Simulation summary

At the r²SCAN level, V4FeRu5 intermetallic (space group P4/mmm) shows an E_f of -0.28 eV/atom. According to G0W0+BSE, Ba2ZrSnO6 (space group Fm-3m) has an index of refraction n at a wavelength of 589 nm accounting for electron-hole attraction of 2.125. According to r²SCAN, Ce3ZnAlS7 (space group P63) (at 300 K) has a median free path ℓ of the phonons that carry heat of 31 nm, a median phonon group velocity (heat-carrying modes) of 2.3 km/s and a median lifetime of the phonons responsible for heat conduction of 12 ps. At the r²SCAN level, Pb4Cd2Te5Se (space group C2/m) shows a B0 of 45 GPa. According to r²SCAN, the (213) surface plane of NbTc2 intermetallic (space group I4/mmm) has a specific surface energy of 2.77 J/m^2. According to r2SCAN shifted to the HSE06 gap, MgBeS2 (space group Cm) has a direct absorption edge (α = 1 μm⁻¹) of 5.01 eV, a calculated E_onset − Eg of 0.71 eV, a direct absorption edge (α = 10 μm⁻¹) of 5.78 eV, an α_dir(589 nm) of 0.00 per μm and a limiting efficiency of a 0.5-micrometre-thick solar cell based on the direct absorption spectrum of 0.0 %. At the HSE level, the (10-1) surface plane of strontium dysprosium ruthenium oxide (Sr2DyRuO6) (space group P2_1/c) (O-terminated, with O and O beneath, from the bulk band edges) (remark: 4f levels left out) shows a surface ionization potential (IP) of 6.32 eV. According to GGA-PBEsol, AgAcPH (space group P4/nmm) (strained +2.4% in shear between [100] and [001]) has a minimum optical phonon frequency ω_min at the Γ point (imaginary modes negative) of 74.36 cm^-1. According to r²SCAN, ZnSnAsP (space group R3m) has a B0 of 62 GPa. According to GGA-PBEsol, YLa2Ga3 (space group P4/mmm) has a mean density of states in a window of roughly ±0.2 eV centred on EF of 0.511 states/eV per atom, an isotropic shear modulus μ (Hill approximation) of 32.85 GPa, a modulus of elasticity (Hill average) of 83.91 GPa, an elastic constant C11 of 86.38 GPa, an elastic constant C12 of 50.91 GPa and an elastic constant C13 of 50.14 GPa. At the r²SCAN level, CrPd9Te2 (space group P4/mmm) shows a ⟨V_Bader⟩(Cr) of 11.2 Å^3, a ⟨V_Bader⟩(Pd) of 16.0 Å^3 and a ⟨V_Bader⟩(Te) of 18.8 Å^3. At the r²SCAN level, Ti3ZnGa2 intermetallic (space group P4/mmm) shows a net spin moment of 0.00 μ_B/atom. At the r²SCAN level, HfZrTiNi3PdAs4 (space group Pm) shows a stiffness matrix element C46 of -0.2 GPa. At the PBEsol+SOC level, cesium iron fluoride (CsFeF4) (space group P4/nmm) (remark: not the ground state) shows a maximum local spin moment of 4.173 μ_B and a maximum absolute site-resolved orbital moment m_orb of 0.012 μ_B. At the rMS-RPBEl level, HfZr2Cu intermetallic (space group P4/mmm) ((001) biaxial strain, ε∥ = +1.6%, ε⊥ = 0) shows a mean density of states in a window of roughly ±0.2 eV centred on EF of 0.898 states/eV per atom, an average vF of 2.748 10⁵ m/s, an E_strained − E_unstrained of 6.622 meV per atom and an avg. in-plane stress (+ = tension) of 3.687 GPa. At the r²SCAN level, thorium silicide (Th3Si4) (space group Immm) shows a ρ_calc of 8.47 g/cc, a signed distance to the hull of all other phases (positive above) of 10 meV per atom, an atomisation energy per atom of 5.90 eV/atom and a DOS at the Fermi level of 0.60 per eV per atom. According to r²SCAN, La2Be2GeSi (space group P6_3mc) has a shear modulus G of 69.1 GPa and a Young's modulus (Y) of 162 GPa. At the r²SCAN level, InAlN2 (space group P1) (no spin) shows a ρ_calc of 5.53 g/cc and an atomisation energy per atom of 4.71 eV/atom. At the r²SCAN level, Hf3Ir2In3 intermetallic (space group P-62m) shows a maximum ρλ over the transport axes of 53.7 ×10⁻¹⁶ Ω m². According to r²SCAN, Na4Y2ScInS8 (space group C2/m) ((100) biaxial strain, ε∥ = +3%, ε⊥ = 0) has a nearest-neighbor distance averaged over all atoms of 2.727 Å, a minimum first-shell distance around Y of 2.739 Å and a largest Y–ligand distance in the first coordination shell of 2.775 Å. According to HSE06+D3(BJ), TlHSe (space group P-1) has a calculated Eg (direct) of 1.199 eV, a harmonic average of the effective mass of holes over crystal directions of 1.407 m0, an isotropic shear modulus μ (Hill approximation) of 10.02 GPa, a modulus of elasticity (Hill average) of 24.16 GPa and a Poisson's ratio (Hill) of 0.206. At the the study of adsorption in BEEF-vdW (on RPBE's structures) level, the (130) surface plane of nickel indium nitride (Ni3InN) (space group Cmcm) shows a σ_BEEF-vdW(ΔE_ads(H)) of 0.15 eV. According to r²SCAN, TaMo7 intermetallic (space group P4/mmm) has a ρ_calc of 11.14 g/cc, a nearest-neighbor distance averaged over all atoms of 2.738 Å, a lattice constant a of 4.476 Å, a c of 6.346 Å and an average nearest-neighbor distance at the 8-coordinate Ta site of 2.755 Å. At the r²SCAN level, Ca3In11 intermetallic (space group Immm) shows a stiffness matrix element C11 of 51.6 GPa, a stiffness matrix element C12 of 43.1 GPa, a stiffness matrix element C13 of 33.9 GPa, a stiffness matrix element C22 of 55.5 GPa, a stiffness matrix element C23 of 33.8 GPa and a stiffness matrix element C33 of 54.6 GPa.